First-principles data

IrCa2B10 [#55]
functional: r²SCAN
calculated E_g (with SOC): 0.00 eV

Ga2Ni5N [#44], without spin polarization
functional: r²SCAN
density ρ: 8.58 g/cm³
atomisation energy per atom: 4.39 eV atom⁻¹
total DOS at the Fermi energy: 0.412 per eV per atom